Calculated properties

1. Ag2SnSSe2 (Cmc21): r2SCAN meta-GGA unit cell volume 637.5 Å³, number of formula units Z 4
2. Sr$_{2}$MnSbO$_{6}$ (Fm$\bar{3}$m): r2SCAN meta-GGA conventional cell volume 496.4 Å³, number of atoms in the cell 40, volume per atom 12.41 Å³
3. Cl (I4/m): HSE06+D3 volume of the conventional unit cell (16 atoms) 576.8 Å³, volume per atom 36.05 Å³
4. Ho3PbN (Pm-3m): r2SCAN meta-GGA cell volume V (Z = 1) 108.6 Å³, volume per atom 21.71 Å³
5. MnGe$_{2}$I$_{6}$ (C2/m): rVV10 conventional cell volume 642.8 Å³, number of atoms in the cell 18
6. BaCu$_{2}$Ge$_{2}$O$_{7}$ (Pnma): r2SCAN meta-GGA volume of the unit cell 666.7 Å³, number of formula units Z 4
7. SrLaAgSe$_{3}$ (Cmcm): DFT (PBEsol) unit cell volume (24 atoms) 636.4 Å³, volume per atom 26.52 Å³
8. Ba$_{2}$SrI$_{6}$ (P$\bar{6}$2m): r2SCAN+rVV10 cell volume V (9 atoms) 358.1 Å³
9. YCu3Ti4O12 (Im-3): r2SCAN+U volume of the unit cell (40 atoms) 408.4 Å³, volume per atom 10.21 Å³
10. Pb4CdSnS6 (P-3m1): PET-MAD-S 1.6 (machine-learned potential) volume of the conventional unit cell (Z = 1) 302.7 Å³
11. Al$_{2}$Se$_{3}$ (P3m1): r2SCAN+rVV10 unit cell volume 114.8 Å³, number of formula units Z 1, volume per atom 22.96 Å³
12. TiSb(PO4)3 (R-3): r2SCAN+U+rVV10 unit cell volume (hexagonal axes, 102 atoms) 1316 Å³
13. Rb$_{3}$Na$_{2}$AgF$_{9}$ (C2/m): r2SCAN meta-GGA unit cell volume 486.6 Å³, number of atoms in the cell 30
14. Sr2Pb3O8 (C2/m): AM05 volume of the conventional unit cell (26 atoms) 434.7 Å³
15. ZnCdInPN$_{4}$ (Pc): PET-OMat-S (machine-learned potential) cell volume 205.3 Å³, number of formula units Z 2
16. Ti$_{2}$MnFe (P4/mmm): DFT-LDA volume of the conventional unit cell 48.62 Å³, number of atoms in the cell 4, volume per atom 12.16 Å³
17. Ba$_{2}$PdSi$_{2}$O$_{7}$ (P$\bar{4}$2$_{1}$m): r2SCAN meta-GGA volume of the conventional unit cell 380.4 Å³, number of formula units Z 2
18. Al$_{2}$RhO$_{5}$ (P$\bar{1}$): r2SCAN meta-GGA unit cell volume (Z = 4) 329.9 Å³
19. TaVO$_{5}$ (I4mm): DFT (PBEsol) unit-cell volume 237.3 Å³, number of formula units Z 2
20. hexagonal close-packed Al: DFT (PBEsol) conventional cell volume (2 atoms) 32.64 Å³, volume per atom 16.32 Å³
21. Zn$_{3}$CuSe$_{4}$ (P$\bar{4}$3m): DFT-LDA cell volume (Z = 1) 166.8 Å³
22. LiInTe$_{2}$ (P$\bar{3}$m1): DFT-LDA volume of the conventional unit cell 101.1 Å³, number of atoms in the cell 4
23. Bi$_{2}$Te$_{3}$ (R$\bar{3}$m): PBE+D3 unit cell volume (hexagonal axes, 15 atoms) 517.1 Å³
24. C14 TaCo$_{2}$ (P6$_{3}$/mmc): r2SCAN meta-GGA cell volume 154.0 Å³, number of atoms in the cell 12, volume per atom 12.83 Å³